Computed values

r2SCAN+U gives ZnFe2(SeO3)4 (Pc) a maximum local spin magnetic moment μ_spin within a sphere of 3.99 μB, a mean spin-splitting energy over the uppermost 1 eV of the occupied bands of 0.015 eV, an avg. spin splitting (CBM to CBM + 1 eV) of 0.011 eV and an energy difference E_non-AM − E_AM between the most stable non-altermagnetic and altermagnetic orders of 0.5 meV per magnetic atom.